compound, space group, method, result
SrMoO4, No. 14, r2SCAN, unit cell volume (24 atoms) 373.1 Å³
CaY2NiO5, No. 62, r2SCAN+U, unit cell volume (Z = 4) 478.4 Å³
SnVO4, No. 12, r2SCAN, cell volume V 279.1 Å³; number of atoms in the cell 24
Fe6NiIr, P4/mmm, r2SCAN, unit cell volume (Z = 1) 97.36 Å³
TaAsO4, No. 33, r2SCAN, unit-cell volume (Z = 4) 319.0 Å³
Cd5S4Se, No. 119, PBEsol, cell volume 509.6 Å³; number of atoms in the cell 20
In3Sn, No. 221, r2SCAN, cell volume V (Z = 1) 106.4 Å³; volume per atom 26.60 Å³
orthorhombic LaYO3, -, PBE, volume of the unit cell 309.8 Å³; number of formula units Z 4
Sn4SeTe3, R-3m, PBEsol, unit cell volume (hexagonal axes) 729.8 Å³; number of atoms in the cell 24
LaPtAl3, No. 107, PBEsol, unit-cell volume (10 atoms) 200.4 Å³
NaGeO, No. 139, MACE-MPA-0 (machine-learned potential), volume of the unit cell (12 atoms) 236.1 Å³
CrPC, No. 166, rev-vdW-DF2, "unit cell volume (hexagonal axes, Z = 6) 195.9 Å³"
GaAl2InAs2PSb, No. 6, HSE06, conventional cell volume (8 atoms) 201.1 Å³
Zr4CN, No. 119, MACE-MPA-0 (machine-learned potential), unit-cell volume 200.9 Å³; number of formula units Z 2
ScAgPb, No. 186, r2SCAN, volume of the conventional unit cell 135.8 Å³; number of formula units Z 2
V2O3F, Pc, PBE+U, cell volume V (12 atoms) 127.7 Å³